Calculated properties

r2SCAN run on CaNiPtSi2 [I-4m2] finished: interband ε2 (3 eV) = 11, interband ε2 (5 eV) = 6.1
r2SCAN run on hexagonal Sc4P3Te [P6_3/mmc] finished: interband ε2 (3 eV) = 11, interband ε2 (5 eV) = 8.7